Computed values

compound	symmetry	method	result
triplite-type Co₂(PO₄)F	-	r2SCAN+U	hole mass (at 12° from a) 6.7 m_e; hole mass (along b) 8.8 m_e; hole mass (at 12° from the normal to the ab plane) 12 m_e
Tl₃B₃S₁₀	P1̄	DFT (r2SCAN)	hole mass (at 3° from [1−10]) 1.5 m_e; hole mass (at 9° from [111]) 2.4 m_e; hole mass (at 15° from [11−1]) 3.9 m_e
BiAu₃O₆	C2/m	DFT (r2SCAN)	hole mass (at 8° from [101]) 0.80 m_e; hole mass (along b) 1.3 m_e; hole mass (at 26° from c) 7.2 m_e
YP₃O₉	Cc	DFT (r2SCAN)	hole mass (at 3° from c) 5.1 m_e; hole mass (at 3° from the normal to the bc plane) 8.3 m_e; hole mass (along b) 23 m_e
Janus SnSeS	P3m1	r2SCAN+rVV10	hole mass (in the ab plane) 0.76 m_e; hole mass (along c) 4.1 m_e
LiClO₄·3H₂O	P6₃mc	r2SCAN+rVV10	hole mass (in the ab plane) 31 m_e; hole mass (along c) 7.0 m_e
CuCd3Cl8	C2/m	r2SCAN+rVV10	hole mass (along b) 2.0 m_e; hole mass (along c) 2.2 m_e
CeCo(PO₄)₂	C2/m	r2SCAN+U	hole mass (at 12° from c) 5.3 m_e; hole mass (at 12° from the normal to the bc plane) 9.9 m_e; hole mass (along b) 22 m_e